Calculated properties

Task: estimate the SevenNet-0+D3(BJ) (machine-learned potential) result for tetragonal F₅GdSr (P4/mmm).
Answer: ΔE_f -4.00 eV/atom

Task: estimate the r2SCAN result for hexagonal Mg₅Si (P6̄2m).
Answer: ΔE_f 0.08 eV/atom

Task: estimate the r2SCAN+rVV10 result for monoclinic AcCe₂Rb₃Te₆ (C2/m).
Answer: ΔE_f -1.70 eV/atom

Q: What does r2SCAN+U give for rhombohedral CeO₄Pu (R3̄m)?
A: The ΔE_f is -3.69 eV/atom.

Task: estimate the r2SCAN result for cubic As₃GeY₄ (Pm3̄m).
Answer: ΔE_f -1.55 eV/atom

Task: estimate the r2SCAN result for Ce2Au2O2TeS (Imma).
Answer: ΔE_f -1.99 eV/atom

Task: estimate the r2SCAN result for tetragonal Ba₆GaIn₂ (P4₂/mnm).
Answer: ΔE_f -0.37 eV/atom

Q: What does PBEsol+D3 give for TlAlPAs (I41md)?
A: The ΔE_f is -0.01 eV/atom.

Q: What does r2SCAN+rVV10 give for trigonal KLiNb₂O₄ (P3̄m1)?
A: The ΔE_f is -2.53 eV/atom.

Task: estimate the r2SCAN result for LiYCu2P2 (P-3m1).
Answer: ΔE_f -0.91 eV/atom

Task: estimate the r2SCAN result for rhombohedral In₄NaS₈Y (R3m).
Answer: ΔE_f -1.11 eV/atom

Task: estimate the r2SCAN result for low-temperature phase MnBi (P63/mmc).
Answer: ΔE_f -0.04 eV/atom
As measured, it has a formation enthalpy of -20.1 kJ/mol (NiAs type, 298 K).

Q: What does r2SCAN give for tetragonal Co₉LaSi₄ (I4/mcm)?
A: The ΔE_f is -0.39 eV/atom.

Q: What does r2SCAN give for monoclinic Cs₃O₆PuSr₂ (C2/m)?
A: The ΔE_f is -2.51 eV/atom.

Q: What does r2SCAN give for Rh3InSnSe2 (R-3m)?
A: The ΔE_f is -0.52 eV/atom.

Task: estimate the r2SCAN result for orthorhombic CuRb₂TaTe₄ (Fddd).
Answer: ΔE_f -0.78 eV/atom